First-principles data

Compound & Space group & Theory & Remark & Result \\
\hline
FeIn2S4 & Fd-3m & DFT (r2SCAN) & other calculations of this phase find no net moment & total spin moment 4.00 μB per formula unit \\
ScZrCoNiAs2 & R3m & DFT (r2SCAN) & - & magnetic moment 0.00 μB/formula unit \\
Li2MgSnSe4 & Pc & r²SCAN+rVV10 & - & total magnetic moment 0.00 μB/formula unit \\
perovskite potassium zinc trifluoride & Pm-3m & DFT (r2SCAN) & - & net magnetic moment 0.00 μB/formula unit \\
wurtz-stannite CZSiS & - & r²SCAN+rVV10 & - & total magnetic moment 0.00 μB per formula unit \\
Lu2CN & P4/mmm & DFT (r2SCAN) & - & magnetic moment 0.00 μB per formula unit \\
NiRh3O8 & Immm & DFT (r2SCAN) & - & total spin moment 3.64 μB per formula unit \\
Lu2PtI2 & R-3m & r²SCAN+rVV10 & - & magnetic moment 0.00 μB per formula unit \\
Ti4CoIr & F-43m & DFT (r2SCAN) & - & total spin moment 0.00 μB/formula unit \\
ScTiO3 & R32 & DFT (r2SCAN) & the magnetic order is undecided & magnetic moment per formula unit 1.0 μB \\
silicon ditelluride & Pna21 & DFT (r2SCAN) & - & total spin moment 0.00 μB per formula unit \\
tsumoite (bismuth monotelluride) & - & r²SCAN+D4 & - & total spin moment 0.00 μB per formula unit \\
Cu2Te & P-3m1 & DFT (r2SCAN) & - & magnetic moment 0.00 μB per formula unit \\
ZnSiS3 & C2/m & hybrid DFT (HSE06) & - & total magnetic moment 0.00 μB per formula unit \\
Fe3Co5 & P4/mmm & DFT (r2SCAN) & - & total spin moment 18.11 μB per formula unit \\
Zr2Sn2Se5S & Pmn21 & HSE06+D3 & - & total magnetic moment 0.00 μB per formula unit \\
Cr2O3F & Amm2 & DFT (r2SCAN) & - & total spin moment per formula unit 5.00 μB \\
double perovskite barium neodymium niobate & - & DFT-PBEsol & other calculations of this phase find no net moment & total spin moment 3.0 μB/formula unit \\
Sc2MoO6 & P321 & r²SCAN+U & - & total magnetic moment per formula unit 0.00 μB \\
K2FeIO6 & Fm-3m & r²SCAN+rVV10 & - & magnetic moment per formula unit 0.00 μB \\
KSn3Te4 & Cmmm & r²SCAN+rVV10 & - & total spin moment 0.00 μB/formula unit \\
Na3MoO3F3 & R3 & DFT (r2SCAN) & - & net magnetic moment 0.00 μB per formula unit \\
CrBr2 & Cmc21 & DFT (r2SCAN) & not the ground state & net magnetic moment per f.u. 4.00 Bohr magnetons \\
MgB16N16 & P2/m & DFT (r2SCAN) & - & total magnetic moment 0.00 μB per formula unit \\
Eu5Nb4MoO20 & C2/c & DFT (r2SCAN) & the magnetic order is undecided & total magnetization 31.00 μB per formula unit \\
SrLaMgTaO6 & P21 & DFT (r2SCAN) & - & total spin moment 0.00 μB per formula unit \\
NaAuNpTe3 & Cmcm & r²SCAN+rVV10 & - & magnetic moment 0.00 μB per formula unit \\
ZnMn3O4 & I-42m & r²SCAN+U & - & total spin moment 0.00 μB/formula unit \\
TiV3O8 & C2/m & r²SCAN+rVV10 & another spin order may be lower & net moment 3.0 μB/formula unit \\
Ba8Pt3As & P-3m1 & DFT (r2SCAN) & - & net magnetic moment per f.u. 0.00 Bohr magnetons \\
SOCl3 & P1 & r²SCAN+D4 & - & magnetic moment 0.00 μB/formula unit \\
C12H12Cl4CuN2 & P-1 & HSE06+D3(BJ) & other calculations of this phase find no net moment & net magnetic moment 1.00 μB per formula unit \\